Calculated properties

formula  symmetry  theory  result
ZnPt2Y3  #123  r²SCAN  Y 4d partial density of states at the Fermi level per eV per Y atom 0.57; Pt 5d partial density of states at the Fermi level per eV per Pt atom 0.22; Zn 3d partial density of states at the Fermi level per eV per Zn atom 0.011
Ba6Sr2Mg  C2/m  r²SCAN  Ba 5d partial density of states at the Fermi level per eV per Ba atom 0.65; Sr 4d partial density of states at the Fermi level per eV per Sr atom 0.53
Zn4NiLa  #187  r²SCAN  La 5d partial density of states at the Fermi level per eV per La atom 1.05; La 4f partial density of states at the Fermi level per eV per La atom 0.11; Ni 3d partial density of states at the Fermi level per eV per Ni atom 0.71; Zn 3d partial density of states at the Fermi level per eV per Zn atom 0.010
GdZnGe  P63/mmc  r²SCAN  Gd 5d partial density of states at the Fermi level per eV per Gd atom 0.36; Gd 4f partial density of states at the Fermi level per eV per Gd atom 0.016; Zn 3d partial density of states at the Fermi level per eV per Zn atom 0.007; Ge 4s partial density of states at the Fermi level per eV per Ge atom 0.004; Ge 4p partial density of states at the Fermi level per eV per Ge atom 0.078
TiAg6F12  #148  r²SCAN  Ag 4d partial density of states at the Fermi level per eV per Ag atom 0.94; Ti 3d partial density of states at the Fermi level per eV per Ti atom 0.063; F 2p partial density of states at the Fermi level per eV per F atom 0.19
BiSc4AsTe2  #10  r²SCAN  Te 5p partial density of states at the Fermi level per eV per Te atom 0.077
PdNi9Co2  #123  r²SCAN  Co 3d partial density of states at the Fermi level per eV per Co atom 1.17; Ni 3d partial density of states at the Fermi level per eV per Ni atom 1.01; Pd 4d partial density of states at the Fermi level per eV per Pd atom 0.42
RuNiP6  #12  r²SCAN  Ni 3d partial density of states at the Fermi level per eV per Ni atom 0.15; Ru 4d partial density of states at the Fermi level per eV per Ru atom 0.050; P 3p partial density of states at the Fermi level per eV per P atom 0.041
MoBa2O4  #71  r²SCAN+U  Ba 5d partial density of states at the Fermi level per eV per Ba atom 0.019; Mo 4d partial density of states at the Fermi level per eV per Mo atom 0.45; O 2p partial density of states at the Fermi level per eV per O atom 0.061
Au2V3Ti3  #25  r²SCAN  Ti 3d partial density of states at the Fermi level per eV per Ti atom 0.76; V 3d partial density of states at the Fermi level per eV per V atom 0.88; Au 5d partial density of states at the Fermi level per eV per Au atom 0.10
CuAs  #194  r²SCAN  Cu 3d partial density of states at the Fermi level per eV per Cu atom 0.17; As 4s partial density of states at the Fermi level per eV per As atom 0.041; As 4p partial density of states at the Fermi level per eV per As atom 0.56
AlNbTa6  #65  r²SCAN  Ta 5d partial density of states at the Fermi level per eV per Ta atom 0.99; Nb 4d partial density of states at the Fermi level per eV per Nb atom 0.86; Al 3p partial density of states at the Fermi level per eV per Al atom 0.27
BiTi8  #139  r²SCAN  Ti 3d partial density of states at the Fermi level per eV per Ti atom 0.99; Bi 6s partial density of states at the Fermi level per eV per Bi atom 0.048; Bi 6p partial density of states at the Fermi level per eV per Bi atom 0.26
Pt7Co2  #69  r²SCAN  Co 3d partial density of states at the Fermi level per eV per Co atom 1.10; Pt 5d partial density of states at the Fermi level per eV per Pt atom 0.61